- SrSi on Si(110), with segregated Ge: r2SCAN with HSE06 band edges (remark: this method failed its lab check) electron injection barrier 0.45 eV, hole injection barrier 0.67 eV
- trigonal SrGeTeO₆ (0001) with a hexagonal Cd (0001) overlayer: r2SCAN+rVV10 with HSE06 band edges (remark: this method failed a lab check: a barrier's change between two metals on one substrate) electron injection barrier 0.78 eV, hole injection barrier 4.47 eV
- orthorhombic LaYO₃ (100) with a rhombohedral PdCoO₂ (011̄2) overlayer, lattice match 2: r2SCAN+rVV10 with HSE06 band edges (remark: this method failed a lab check: a barrier's change between two metals on one substrate) electron injection barrier 4.34 eV, hole injection barrier 2.01 eV
- Al/O-terminated diamond (111): r2SCAN with HSE06 band edges (remark: this method failed its lab check) electron injection barrier 2.33 eV, hole injection barrier 2.96 eV
- Cd (101̄0)–1L-α-In₂Se₃ (tetrahedral In down) interface: r2SCAN+rVV10 with HSE06 band edges (remark: this method failed a lab check: a barrier's change between two contacts, against spectra) electron injection barrier 0.162 eV, hole injection barrier 1.376 eV
- P63/mmc Zr2InN(0001) on Fm-3m CdF2(111): r2SCAN+rVV10 with HSE06 band edges (remark: this method failed a lab check: a barrier's change between two metals on one substrate) electron injection barrier 0.304 eV, hole injection barrier 4.92 eV
- Pt₃Sn (111)–1L-InSe interface: r2SCAN+rVV10 with HSE06 band edges (remark: this method failed a lab check: a barrier's change between two contacts, against spectra) electron injection barrier 0.655 eV, hole injection barrier 1.757 eV
- rhombohedral SrNiF₆ (112̄0) with a tetragonal Mn₂Au (001) overlayer: r2SCAN+rVV10 with HSE06 band edges (remark: this method failed a lab check: a barrier's change between two metals on one substrate) electron injection barrier 0.73 eV, hole injection barrier 3.10 eV
- BaSi on Si(111), with segregated P: r2SCAN with HSE06 band edges (remark: this method failed its lab check) electron injection barrier 0.51 eV, hole injection barrier 0.61 eV
- Pm-3m YPd3(111) on Fm-3m Na2O(111): r2SCAN+rVV10 with HSE06 band edges (remark: this method failed a lab check: a barrier's change between two metals on one substrate) electron injection barrier 1.44 eV, hole injection barrier 2.15 eV
- monoclinic ZnSiO₃ (110) with an orthorhombic Y₄C₅ (110) overlayer: r2SCAN+rVV10 with HSE06 band edges (remark: this method failed a lab check: a barrier's change between two metals on one substrate) electron injection barrier 1.08 eV, hole injection barrier 4.47 eV
- P4/mmm NbRu(101) on Pm-3m RbCaF3(110), fit 4: r2SCAN+rVV10 with HSE06 band edges (remark: this method failed a lab check: a barrier's change between two metals on one substrate) electron injection barrier 2.26 eV, hole injection barrier 6.46 eV
- Fm-3m ThP(100) on Fddd BaAu2P4(011): r2SCAN+rVV10 with HSE06 band edges (remark: this method failed a lab check: a barrier's change between two metals on one substrate) electron injection barrier 0.285 eV, hole injection barrier 0.481 eV
- Fm-3m Al(100) on I-4 ZnIn2Se4(100): r2SCAN+rVV10 with HSE06 band edges (remark: this method failed a lab check: a barrier's change between two metals on one substrate) electron injection barrier 0.433 eV, hole injection barrier 1.38 eV
- Mg/GaSb (110): r2SCAN with HSE06 band edges (remark: this method failed a lab check: a barrier's change between two contacts on one III–V crystal; this method failed a lab check: a barrier's change between two nitrides or other such compounds on Si or Ge) electron injection barrier 0.335 eV, hole injection barrier 0.202 eV; vs measured: Mg on GaSb: Schottky barrier for electrons = 0.3 eV (300 K, n-type; average where reported values spread)
- Zn (0001)–1L-MoSi₂N₄ interface: r2SCAN+rVV10 with HSE06 band edges (remark: this method failed a lab check: a barrier's change between two contacts, against spectra) electron injection barrier 0.340 eV, hole injection barrier 2.04 eV
- Pnnm CuSe2(101) on I41/amd HfSiO4(100): r2SCAN+rVV10 with HSE06 band edges (remark: this method failed a lab check: a barrier's change between two metals on one substrate) electron injection barrier 3.57 eV, hole injection barrier 3.72 eV
- orthorhombic Sr₂Sn (001) with a C49 ZrSi₂ (021) overlayer: r2SCAN+rVV10 with HSE06 band edges (remark: this method failed a lab check: a barrier's change between two metals on one substrate) electron injection barrier 0.28 eV, hole injection barrier 0.24 eV
- Pt (001)/polar orthorhombic hafnia-structured HfO₂ (110) stack: r2SCAN+rVV10 with HSE06 band edges electron injection barrier 3.47 eV; vs measured: Pt on HfO2: Schottky barrier for electrons = 3.3 eV (film, from band gap minus valence band offset, XPS)
- tetragonal HfO₂ (001) with a cubic HfN (100) overlayer: r2SCAN+rVV10 with HSE06 band edges (remark: this method failed a lab check: a barrier's change between two metals on one substrate) electron injection barrier 1.08 eV, hole injection barrier 5.23 eV
- Fm-3m ThGe(100) on Pn-3m Ag2O(100): r2SCAN+rVV10 with HSE06 band edges (remark: this method failed a lab check: a barrier's change between two metals on one substrate) electron injection barrier 0.03 eV, hole injection barrier 1.00 eV
- Hf₅Si₃/Ge (110): r2SCAN with HSE06 band edges electron injection barrier 0.468 eV, hole injection barrier 0.184 eV
- tetragonal ZnGeAs₂ (110) with a bcc Nb (110) overlayer: r2SCAN+rVV10 with HSE06 band edges (remark: this method failed a lab check: a barrier's change between two metals on one substrate) electron injection barrier 0.53 eV, hole injection barrier 0.49 eV
- Ga (010)–1L-phosphorene interface: r2SCAN+rVV10 with HSE06 band edges (remark: the sheet didn't stay whole; this method failed a lab check: a barrier's change between two contacts, against spectra) electron injection barrier 0.692 eV, hole injection barrier 0.825 eV
- Nb₃Rh/CdZnTe₂ (001): r2SCAN with HSE06 band edges (remark: this method failed its lab check) electron injection barrier 0.90 eV, hole injection barrier 0.57 eV
- Zn (0001)/diamond-structured C (111) stack: r2SCAN+rVV10 with HSE06 band edges electron injection barrier 3.79 eV
- Ho/GaN (0001̄): r2SCAN with HSE06 band edges (remark: this method failed its lab check; 4f levels left out) electron injection barrier 0.16 eV, hole injection barrier 2.99 eV
- TaRh₃/6H-SiC (0001̄): r2SCAN with HSE06 band edges (remark: this method failed its lab check) electron injection barrier 0.82 eV, hole injection barrier 2.09 eV
- Pt3Si on AlN(0001): r2SCAN with HSE06 band edges (remark: this method failed its lab check) electron injection barrier 3.06 eV, hole injection barrier 2.55 eV
- Pm-3m ErMg(100) on P63mc InN(11-20): r2SCAN+rVV10 with HSE06 band edges (remark: this method failed a lab check: a barrier's change between two metals on one substrate; 4f levels left out) electron injection barrier -0.78 eV, hole injection barrier 1.46 eV
- Y/Cd₂SeTe (110): r2SCAN with HSE06 band edges (remark: this method failed a lab check: a barrier's change between two contacts on one III–V crystal; this method failed a lab check: a barrier's change between two nitrides or other such compounds on Si or Ge) electron injection barrier -0.398 eV, hole injection barrier 1.49 eV
- zircon-type GdVO₄ (110) with an α-Pt₂Si (101) overlayer: r2SCAN+rVV10 with HSE06 band edges (remark: this method failed a lab check: a barrier's change between two metals on one substrate; 4f levels left out) electron injection barrier 0.53 eV, hole injection barrier 3.93 eV